Calculated properties

r2SCAN meta-GGA predicts that HfBiGe2O8 [I-4m2] has a nearest neighbours (Ge–O) of 1.75 Å, a nearest neighbours (Hf–O) of 2.14 Å and a nearest neighbours (Bi–O) of 2.23 Å.
r2SCAN meta-GGA gives Ca2SiF8 [C2/m] a highest phonon frequency of 906 cm-1, a highest longitudinal phonon frequency at gamma of 906 cm-1, a mean phonon frequency of 337 cm-1, a Debye temperature of the mean phonon frequency of 646 K, a widest phonon gap of 90 cm-1 and a zero point energy of 62.6 meV/atom.
r2SCAN meta-GGA gives titanium diarsenide (TiAs2) [I4/mcm] a states at the Fermi level per eV per atom of its element (Ti 3d) of 0.41, a states at the Fermi level per eV per atom of its element (As 4s) of 0.005 and a states at the Fermi level per eV per atom of its element (As 4p) of 0.11.
r2SCAN meta-GGA gives CrSi2-type niobium digermanide a states at the Fermi level per eV per atom of its element (Nb 4d) of 0.99, a states at the Fermi level per eV per atom of its element (Ge 4s) of 0.033 and a states at the Fermi level per eV per atom of its element (Ge 4p) of 0.16.
r2SCAN meta-GGA gives BiAuAg2 [Cmcm] a colour CIELAB (L*) of 86, a colour CIELAB (a*) of -1, a colour CIELAB (b*) of 5 and a colour CIELAB (C*) of 5.
DD-RSH-CAM predicts that Te replacing Sb in AuCa2Sb [Fm-3m] has a transition level above valence band (+1/0) of 0.18 eV and a transition level below conduction band (+1/0) of 0.00 eV.
HISS predicts that GaNb [Cmcm] has a volume of 16.2 Å³ per atom.
MACE-MPA-0 (machine-learned potential) predicts that bismuth indate (BiInO3) [P63/mmc] has a formation energy of -1.53 eV per atom.
HSE06 hybrid DFT gives BiY6P2Te3 [P-1] a density of states within about 0.4 eV of the Fermi level of 0.280 states/eV per atom.
r2SCAN meta-GGA predicts that Ga4Np [Imma] has a sizes of spin moments (with spin-orbit coupling, Np) of 3.47 μB.
r2SCAN meta-GGA gives Au4Ag8Ge [Pm] a states at the Fermi level per eV per atom of its element (Ag 4d) of 0.041, a states at the Fermi level per eV per atom of its element (Au 5d) of 0.069, a states at the Fermi level per eV per atom of its element (Ge 4s) of 0.079 and a states at the Fermi level per eV per atom of its element (Ge 4p) of 0.49.
r2SCAN meta-GGA gives CuPd14W [P4/mmm] a states at Fermi level with spin-orbit coupling of 0.84 per eV per atom.
r2SCAN with HSE06 band edges gives a S vacancy in Cu2B2SeS3 [C2] (4c (0.25, 0.77, 0.31)) (remark: further charges may be stable) a unpaired electrons (charge +2) of 0.00, a unpaired electrons (charge 0) of 0.00, a unpaired electrons (charge -1) of 1 and a unpaired electrons (charge -2) of 0.00.
r2SCAN meta-GGA gives AlCu2Ba [R-3m] (uniaxially strained by +2.25% along [0001]) a mean transverse strain of -0.255 %.
HSE06 hybrid DFT predicts that a neutral Hf-on-Cu antisite in HfNiCuIn [P-3m1] (32-atom cell, from the pure elements) (remark: doubtful: it includes the strain energy of another functional's geometry) has a formation energy of 2.37 eV.
HSE06+D3 predicts that YSeCl [Pmmn] has a theoretical band gap of 3.27 eV.
r2SCAN+rVV10 gives CsLiNpBr5 [P-1] a magnetisation of 0.17 T.
r2SCAN+U predicts that NiLi6O4 [Pmmn] has a volume of 8.8 Å³ per atom.
r2SCAN+rVV10 gives CuNiBa2Sb2 [P-6m2] a quadrupole coupling size (Cu) of 41.5 MHz and a highest NQR line (Cu) of 20.7 MHz.
r2SCAN+rVV10 gives the 1L-GaSe/Ti3C2Cl2 interface a unrelaxed work of separation of 0.225 J/m², a spacing of 3.457 Å, a work function of the contact of 4.527 eV and a change of vacuum level on adding the sheet of 0.053 eV.
r2SCAN meta-GGA predicts that Sn5Zn2Ca5 [Immm] has an absorption of a small sphere in water (400 to 700 nm) of 12 μm²/μm³ and an absorption of a small sphere in water (700 to 1350 nm) of 4.8 μm²/μm³.
HSE06 hybrid DFT predicts that PuMn2Na3S6 [C2/m] has a theoretical gap of one spin of 3.64 eV.
r2SCAN meta-GGA predicts that BaThS3 [Cmcm] has a volume of 29.0 Å³ per atom.
DFT-LDA gives Ta8AlGaGe2 [P422] a density of states within about 0.4 eV of the Fermi level of 0.614 states/eV per atom.